tetragonal Hf-Co compound Hf$_{3}$Co [P4/mmm, no. 123] / HSE06 / conventional cell volume: 75.42 Å³ / number of formula units Z: 1